crystal; symmetry; functional; permittivity at 633 nm (ε1); permittivity at 633 nm (ε2)
Ni3LaB; #74; r2SCAN meta-GGA; -6.6; 24
Pd6Mg5Sb; #65; r2SCAN meta-GGA; -7.4; 7.8
InPd6Sr2; #12; r2SCAN meta-GGA; -2.8; 16
Ga3Cu4RhLa2; #115; r2SCAN meta-GGA; -8.3; 14